Calculated properties

Within MS-PBEl, RhBiF6 (R-3) is found to have a volume of the conventional unit cell (hexagonal axes) of 395.0 Å³ and a number of formula units Z of 3.
Pt2K3H8 (P4/mmm) was studied in r²SCAN+rVV10, where its volume of the conventional unit cell (Z = 1) equals 198.9 Å³.
Ti2RuNiAs2 (I-42d) was studied in DFT-PBEsol, where its volume of the conventional unit cell (24 atoms) equals 373.4 Å³.
Within PET-MAD-S 1.6 (machine-learned potential), Rb2TeCl4Br2 (I4/mmm) is found to have a volume of the conventional unit cell (18 atoms) of 579.4 Å³ and a volume per atom of 32.19 Å³.
Within DFT-PBEsol, Sn2Mn3S2 (R-3m) is found to have a volume of the conventional unit cell (hexagonal axes) of 331.9 Å³ and a number of atoms in the cell of 21.
Within DFT-PBEsol, AlIn2N2P (P3m1) is found to have a volume of the conventional unit cell (12 atoms) of 200.5 Å³ and a volume per atom of 16.71 Å³.
Zn2Ba3Sb4 (C2/m) was studied in r²SCAN+rVV10, where its volume of the conventional unit cell (18 atoms) equals 595.1 Å³.
Within MACE-MPA-0 (machine-learned potential), CdNi5 (P-62m) is found to have a volume of the conventional unit cell (6 atoms) of 74.81 Å³.
InBNAs (P3m1) was studied in rev-vdW-DF2, where its volume of the conventional unit cell equals 65.05 Å³, its number of formula units Z equals 1 and its volume per atom equals 16.26 Å³.
Within DFT (r2SCAN), BeMg6Se3Te4 (R3m) is found to have a volume of the conventional unit cell (hexagonal axes) of 1213 Å³ and a number of atoms in the cell of 42.
Within DFT (r2SCAN), Al4La4SeS (C2/m) is found to have a volume of the conventional unit cell of 527.7 Å³ and a number of formula units Z of 2.
LaV2Al20 (Fd-3m) was studied in HSEsol, where its volume of the conventional unit cell equals 3008 Å³ and its number of atoms in the cell equals 184.